| Crystal | Space group | Functional | Magnetic moment [μB per formula unit] |
|---|---|---|---|
| cobalt chromium silicide Co<sub>2</sub>CrSi | Fm-3m, #225 | DFT-PBE | 4.0 |
| platinum hafnium tin sulfide Pt<sub>5</sub>Hf<sub>4</sub>SnS<sub>20</sub> | C2/m, #12 | r2SCAN+rVV10 | 0.00 |